formula & symmetry & case & theory & remark & result \\
\hline
ZnNiCo2C & P4/mmm & - & r2SCAN & - & optical dielectric constant (real part, 633 nm) -4.8; ε″(633 nm) 19 \\
Rh (111) on CaF2 (111) & - & - & r2SCAN+rVV10 with HSE06 band edges & - & φ_Bn 4.12 eV \\
Nb2MnTe6 & C2/m & - & r2SCAN+rVV10 & - & modulus of the Mn atomic spin moment with SO coupling 3.50 μB \\
Al6GaAg2 & Immm & - & r2SCAN & - & main component V_zz of the EFG tensor at Ag -0.86 ×10²¹ V/m²; η of the EFG at Ag 0.53; main component V_zz of the EFG tensor at Ga 2.32 ×10²¹ V/m²; η of the EFG at Ga 0.17; Ga NQCC (absolute value) 9.58 MHz; Ga NQR frequency ν_NQR (highest line) 4.82 MHz \\
GaMg2PN4 & Pmn2_1 & - & r2SCAN & - & electron effective mass m* 0.33 mₑ \\
LaAgAl & P-62m & - & r2SCAN & - & unscreened Drude ħω_p 2.45 eV; lowest of the three principal unscreened plasma energies 2.03 eV; lowest plasmon excitation energy 12.52 eV; LSPR quality factor −ε′/ε″ (λ = 633 nm) 0.12; solar absorptance at zero transmittance 40 %; T_vis of a 10 nm film 22 % \\
Ba2GeP2 & P2_1/c & vacant germanium site & HSE06 & further charges may be stable & (+2/0) CTL above the VBM 0.55 eV; (+2/0) CTL below the CBM 0.39 eV; (0/−1) CTL above the VBM 0.85 eV; (0/−1) CTL below the CBM 0.09 eV \\
Cr2MoB4 & Immm & - & r2SCAN & - & optical dielectric constant (real part, 633 nm) -4.6; ε″(633 nm) 23 \\
ZnAlSbTe & R3m & -1% uniaxial strain along [1-100] & HSE06 & - & calculated E_g^dir 1.993 eV \\
InBiS3 & P2_1/m & -0.8% equibiaxial strain in (010) & PET-OMat-S (machine-learned potential) & - & atomic volume 26.2 Å3/atom \\
AuPSe & Pnma & - & r2SCAN & - & magnetic moment per atom 0.00 μ_B/atom \\
Al2Pt8Mn & C2/m & - & r2SCAN & - & heat of formation -0.62 eV per atom \\